Simulation summary

## VPt2Se3Te3 (space group P31m)
r2SCAN+D3(BJ) results
N(E) within ~0.2 eV of EF: 0.515 states/eV per atom
spin polarization near the Fermi level: 66.42 %
largest local magnetic moment (spin contribution): 1.764 μ_B

## TaV3Te8 (space group R-3m)
r2SCAN+rVV10 results
number of 5p electrons per tellurium atom in filled states: 4.3
occupied Te 5p band centre relative to EF: -2.80 eV

## Hg2(HF2)F3 (space group Cmcm)
DFT-r2SCAN results
E above hull: 101 meV atom⁻¹
E_coh: 2.48 eV atom⁻¹
density ρ: 5.76 g/cm³
formation energy E_f calculated with spin–orbit coupling (SOC): -1.507 eV atom⁻¹

## MgTiRhZn (space group F-43m)
DFT-r2SCAN results
Ti 3d contribution to N(EF) in states per eV per Ti atom: 1.79
Rh 4d contribution to N(EF) in states per eV per Rh atom: 0.38
Zn 3d contribution to N(EF) in states per eV per Zn atom: 0.027

## Ge3P4 (space group P-43m)
DFT-r2SCAN results
specific isochoric heat capacity cv at T = 298 K: 0.449 J/(g K)

## BaSiN2 (space group Cmce), electrons as charge carriers
r2SCAN + SOC results
Seebeck coefficient (1e+18 cm⁻³ doping, 900 K): -772 μV K⁻¹
Seebeck coefficient (1e+19 cm⁻³ doping, 900 K): -574 μV K⁻¹
Seebeck coefficient (1e+20 cm⁻³ doping, 900 K): -377 μV K⁻¹
Seebeck coefficient (1e+21 cm⁻³ doping, 900 K): -186 μV K⁻¹

## ordered CdTe0.2S0.8 (space group I-4m2), F(S), 4f position, fractional coordinates 0, 0.5, 0.05
r2SCAN+rVV10 with HSE06 band edges results
remark: further charges may be stable
(1+/1-) thermodynamic transition level above the valence band edge: 1.32 eV
(1+/1-) thermodynamic transition level below the conduction band edge: 0.06 eV

## Cu2GeTe3(010) (Imm2)/MnTiO3(10-14) (R-3) junction
r2SCAN+rVV10 results
remark: this method failed a lab check: work of separation
work of separation: 0.45 J m-2

## Ge5Si2 (space group R3m), external pressure of 6 GPa
LAK results
electron effective mass: 0.28 m₀

## CeCdBr6 (space group C2/m)
r2SCAN+rVV10 results
DOS effective mass md* of the conduction band: 43 m₀
NC (300 K): 7e+21 per cm³
energy separation between the two lowest conduction bands: 0.09 eV
effective mass (holes): 2.5 m₀
hole eff. mass (in-plane): 2.3 m₀
hole DOS effective mass: 4.1 m₀

## InP5 (space group Pmc21)
r2SCAN+rVV10 results
calculated band gap Eg: 0.65 eV

## YNi2In3 (space group Cmcm)
DFT-r2SCAN results
heat of formation: -0.34 eV atom⁻¹

## ThAl4C4 (space group I4/m)
DFT-r2SCAN results
B0: 172 GPa

## Ca2Au4Zn3Ge (space group P-4m2)
DFT-r2SCAN results
unscreened free-carrier plasma energy ħω_p: 4.80 eV
smallest principal Drude plasma energy ħω_p: 3.57 eV
first (lowest) plasmon energy: 10.72 eV
plasmonic FOM (−Re ε/Im ε) at 633 nm: 0.95
total solar absorptance of an opaque surface: 26 %
T_lum (film thickness 10 nm): 26 %

## Ca3Ni2Si4 (space group C2/m)
DFT-r2SCAN results
elastic stiffness C44: 50.5 GPa
elastic stiffness C55: 36.9 GPa
elastic stiffness C66: 44.8 GPa
elastic stiffness C15: 5.0 GPa
elastic stiffness C25: -21.9 GPa
elastic stiffness C35: 3.0 GPa

## MgHf2Ni2 (space group P4/mbm)
DFT-r2SCAN results
elastic stiffness C11: 176 GPa
elastic stiffness C12: 110 GPa
elastic stiffness C13: 93.4 GPa
elastic stiffness C33: 193 GPa
elastic stiffness C44: 54.2 GPa
elastic stiffness C66: 71.9 GPa